Crystal; Space group; Functional; Result
Y2Sc4Se9; P-3c1; r²SCAN+rVV10; "V_zz(Y) 0.76 ×10²¹ V/m²; yttrium electric field gradient (EFG) asymmetry parameter 0.00"
Li2CoP2O7; C2/c; r²SCAN+U; "V_zz(Li) -0.066 ×10²¹ V/m²; lithium electric field gradient (EFG) asymmetry parameter 0.94; absolute value of the nuclear quadrupole coupling constant of lithium 0.063 MHz; maximum lithium nuclear quadrupole resonance (NQR) frequency 0.036 MHz; V_zz(Co) 16.6 ×10²¹ V/m²; cobalt electric field gradient (EFG) asymmetry parameter 0.06"
K3Cr(O2)4; I-42m; r2SCAN; "V_zz(Cr) -1.41 ×10²¹ V/m²; chromium electric field gradient (EFG) asymmetry parameter 0.00; absolute value of the nuclear quadrupole coupling constant of chromium 5.11 MHz; maximum chromium nuclear quadrupole resonance (NQR) frequency 2.55 MHz"
Cu3P; P-3m1; r2SCAN; "V_zz(P) -0.83 ×10²¹ V/m²; phosphorus electric field gradient (EFG) asymmetry parameter 0.00"
ScHf2InC; P4/mmm; r2SCAN; "V_zz(Sc) -9.28 ×10²¹ V/m²; scandium electric field gradient (EFG) asymmetry parameter 0.00; absolute value of the nuclear quadrupole coupling constant of scandium 49.3 MHz; maximum scandium nuclear quadrupole resonance (NQR) frequency 10.6 MHz; V_zz(Hf) -61.4 ×10²¹ V/m²; hafnium electric field gradient (EFG) asymmetry parameter 0.19"
GaSnSe3; Cmc21; r²SCAN+rVV10; "V_zz(Ga) -2.98 ×10²¹ V/m²; gallium electric field gradient (EFG) asymmetry parameter 0.77; absolute value of the nuclear quadrupole coupling constant of gallium 12.3 MHz; maximum gallium nuclear quadrupole resonance (NQR) frequency 6.74 MHz; V_zz(Sn) 1.63 ×10²¹ V/m²; tin electric field gradient (EFG) asymmetry parameter 0.07"
La2Fe3Si5; Ibam; r2SCAN; "V_zz(La) -3.54 ×10²¹ V/m²; lanthanum electric field gradient (EFG) asymmetry parameter 0.32; absolute value of the nuclear quadrupole coupling constant of lanthanum 17.7 MHz; maximum lanthanum nuclear quadrupole resonance (NQR) frequency 3.74 MHz"
Fr5Br4Cl; Immm; r²SCAN+rVV10; "V_zz(Cl) 0.49 ×10²¹ V/m²; chlorine electric field gradient (EFG) asymmetry parameter 0.67; absolute value of the nuclear quadrupole coupling constant of chlorine 0.976 MHz; maximum chlorine nuclear quadrupole resonance (NQR) frequency 0.523 MHz"
Tl2InP2S7; C2/m; r²SCAN+rVV10; "V_zz(Tl) 3.93 ×10²¹ V/m²; thallium electric field gradient (EFG) asymmetry parameter 0.56; V_zz(In) -7.87 ×10²¹ V/m²; indium electric field gradient (EFG) asymmetry parameter 0.24; absolute value of the nuclear quadrupole coupling constant of indium 147 MHz; maximum indium nuclear quadrupole resonance (NQR) frequency 24.4 MHz"
Y2MnIr4Ge3; P-4m2; r2SCAN; "V_zz(Y) 2.33 ×10²¹ V/m²; yttrium electric field gradient (EFG) asymmetry parameter 0.39; V_zz(Mn) 0.69 ×10²¹ V/m²; manganese electric field gradient (EFG) asymmetry parameter 0.00; absolute value of the nuclear quadrupole coupling constant of manganese 5.53 MHz; maximum manganese nuclear quadrupole resonance (NQR) frequency 1.66 MHz"
Li4Hg; I4/m; r2SCAN; "V_zz(Li) 0.06 ×10²¹ V/m²; absolute value of the nuclear quadrupole coupling constant of lithium 0.058 MHz; maximum lithium nuclear quadrupole resonance (NQR) frequency 0.030 MHz"
CrFeB; Pnma; r2SCAN; "V_zz(Cr) 1.04 ×10²¹ V/m²; chromium electric field gradient (EFG) asymmetry parameter 0.95; absolute value of the nuclear quadrupole coupling constant of chromium 3.77 MHz; maximum chromium nuclear quadrupole resonance (NQR) frequency 2.15 MHz; V_zz(Fe) 1.58 ×10²¹ V/m²; iron electric field gradient (EFG) asymmetry parameter 0.50"
CsCuBr3; C2221; r²SCAN+U+rVV10; "V_zz(Cu) -9.70 ×10²¹ V/m²; copper electric field gradient (EFG) asymmetry parameter 0.11; absolute value of the nuclear quadrupole coupling constant of copper 51.6 MHz; maximum copper nuclear quadrupole resonance (NQR) frequency 25.8 MHz"
RbTlGeO3; P-1; r2SCAN; "V_zz(Rb) 4.05 ×10²¹ V/m²; rubidium electric field gradient (EFG) asymmetry parameter 0.74; absolute value of the nuclear quadrupole coupling constant of rubidium 13.1 MHz; maximum rubidium nuclear quadrupole resonance (NQR) frequency 7.10 MHz; V_zz(Tl) -15.7 ×10²¹ V/m²; thallium electric field gradient (EFG) asymmetry parameter 0.41"
CsBaCuBr4; P21/m; r²SCAN+rVV10; "V_zz(Cs) -3.03 ×10²¹ V/m²; cesium electric field gradient (EFG) asymmetry parameter 0.92; absolute value of the nuclear quadrupole coupling constant of cesium 0.251 MHz; maximum cesium nuclear quadrupole resonance (NQR) frequency 0.049 MHz; V_zz(Ba) -7.65 ×10²¹ V/m²; barium electric field gradient (EFG) asymmetry parameter 0.91"
Li2EuYF8; I-4; r2SCAN; "V_zz(Y) -3.01 ×10²¹ V/m²; yttrium electric field gradient (EFG) asymmetry parameter 0.00"
β-SnF2; P212121; r2SCAN; "V_zz(Sn) -22.1 ×10²¹ V/m²; tin electric field gradient (EFG) asymmetry parameter 0.18"
V(OH)Cl; R3m; r²SCAN+U+rVV10; "V_zz(V) 0.63 ×10²¹ V/m²; vanadium electric field gradient (EFG) asymmetry parameter 0.44; absolute value of the nuclear quadrupole coupling constant of vanadium 0.791 MHz; maximum vanadium nuclear quadrupole resonance (NQR) frequency 0.166 MHz; V_zz(O) 10.7 ×10²¹ V/m²; oxygen electric field gradient (EFG) asymmetry parameter 0.02"
NaBaCr2F9; P21/c; r²SCAN+U; "V_zz(Na) 0.93 ×10²¹ V/m²; sodium electric field gradient (EFG) asymmetry parameter 0.88; absolute value of the nuclear quadrupole coupling constant of sodium 2.33 MHz; maximum sodium nuclear quadrupole resonance (NQR) frequency 1.31 MHz; V_zz(Ba) 5.57 ×10²¹ V/m²; barium electric field gradient (EFG) asymmetry parameter 0.31"
TlPbSnBr6; P-31c; r²SCAN+rVV10; "V_zz(Tl) 1.49 ×10²¹ V/m²; thallium electric field gradient (EFG) asymmetry parameter 0.34; V_zz(Pb) 3.77 ×10²¹ V/m²; lead electric field gradient (EFG) asymmetry parameter 0.01; V_zz(Sn) -0.184 ×10²¹ V/m²; tin electric field gradient (EFG) asymmetry parameter 0.06"
Ni12Sn3Te; P4/mmm; r2SCAN; "V_zz(Te) 4.70 ×10²¹ V/m²; tellurium electric field gradient (EFG) asymmetry parameter 0.00"
SrPd3As2; C2/m; r2SCAN; "V_zz(Sr) -2.34 ×10²¹ V/m²; strontium electric field gradient (EFG) asymmetry parameter 0.06; absolute value of the nuclear quadrupole coupling constant of strontium 17.3 MHz; maximum strontium nuclear quadrupole resonance (NQR) frequency 2.88 MHz"
Rh3PdSn2; Cmmm; r2SCAN; "V_zz(Pd) 2.54 ×10²¹ V/m²; palladium electric field gradient (EFG) asymmetry parameter 0.74; absolute value of the nuclear quadrupole coupling constant of palladium 40.5 MHz; maximum palladium nuclear quadrupole resonance (NQR) frequency 11.2 MHz; V_zz(Sn) -4.24 ×10²¹ V/m²; tin electric field gradient (EFG) asymmetry parameter 0.02"
Au2InBi; Pmmn; r2SCAN; "V_zz(In) 5.37 ×10²¹ V/m²; indium electric field gradient (EFG) asymmetry parameter 0.55; absolute value of the nuclear quadrupole coupling constant of indium 100 MHz; maximum indium nuclear quadrupole resonance (NQR) frequency 16.3 MHz; V_zz(Bi) -13.6 ×10²¹ V/m²; bismuth electric field gradient (EFG) asymmetry parameter 0.28"
Y2SnSe4; Fd-3m; r²SCAN+rVV10; "V_zz(Y) -2.37 ×10²¹ V/m²; yttrium electric field gradient (EFG) asymmetry parameter 0.00; V_zz(Sn) 0.00 ×10²¹ V/m²; V_zz(Se) 10.3 ×10²¹ V/m²; selenium electric field gradient (EFG) asymmetry parameter 0.00"
Rb2PbF6; P-3m1; r2SCAN; "V_zz(F) 13.1 ×10²¹ V/m²; fluorine electric field gradient (EFG) asymmetry parameter 0.06"
NaYbAsS4; Ama2; r2SCAN; "V_zz(Na) -0.77 ×10²¹ V/m²; sodium electric field gradient (EFG) asymmetry parameter 0.11; absolute value of the nuclear quadrupole coupling constant of sodium 1.94 MHz; maximum sodium nuclear quadrupole resonance (NQR) frequency 0.970 MHz; V_zz(As) 2.57 ×10²¹ V/m²; arsenic electric field gradient (EFG) asymmetry parameter 0.40"
CaNiAl3; I4mm; r2SCAN; "V_zz(Ca) 1.73 ×10²¹ V/m²; calcium electric field gradient (EFG) asymmetry parameter 0.00; absolute value of the nuclear quadrupole coupling constant of calcium 1.71 MHz; maximum calcium nuclear quadrupole resonance (NQR) frequency 0.367 MHz; V_zz(Ni) 0.87 ×10²¹ V/m²; nickel electric field gradient (EFG) asymmetry parameter 0.00"
Sr2AlSnS5; Cmc21; r2SCAN; "V_zz(Al) -1.16 ×10²¹ V/m²; aluminum electric field gradient (EFG) asymmetry parameter 0.73; absolute value of the nuclear quadrupole coupling constant of aluminum 4.13 MHz; maximum aluminum nuclear quadrupole resonance (NQR) frequency 1.14 MHz; V_zz(Sn) -5.72 ×10²¹ V/m²; tin electric field gradient (EFG) asymmetry parameter 0.35"
Ba2Pd4InSb3; P-4m2; r2SCAN; "V_zz(Ba) 2.29 ×10²¹ V/m²; barium electric field gradient (EFG) asymmetry parameter 0.56; absolute value of the nuclear quadrupole coupling constant of barium 13.1 MHz; maximum barium nuclear quadrupole resonance (NQR) frequency 6.88 MHz; V_zz(In) -4.37 ×10²¹ V/m²; indium electric field gradient (EFG) asymmetry parameter 0.00"
Nb8RhSi2Sb4; I-42m; r2SCAN; "V_zz(Si) 3.60 ×10²¹ V/m²; silicon electric field gradient (EFG) asymmetry parameter 0.21; V_zz(Sb) 6.78 ×10²¹ V/m²; antimony electric field gradient (EFG) asymmetry parameter 0.44; absolute value of the nuclear quadrupole coupling constant of antimony 89.0 MHz; maximum antimony nuclear quadrupole resonance (NQR) frequency 25.8 MHz"
Cs2Ac2NpSe6; C2/m; r²SCAN+rVV10; "V_zz(Cs) -8.33 ×10²¹ V/m²; cesium electric field gradient (EFG) asymmetry parameter 0.21; absolute value of the nuclear quadrupole coupling constant of cesium 0.691 MHz; maximum cesium nuclear quadrupole resonance (NQR) frequency 0.147 MHz; V_zz(Ac) 14.7 ×10²¹ V/m²; actinium electric field gradient (EFG) asymmetry parameter 0.03"